First-principles data

When Li4Ti2V3O10 (space group P-1) is calculated with r2SCAN+U, the unit-cell volume (19 atoms) is 182.4 Å³.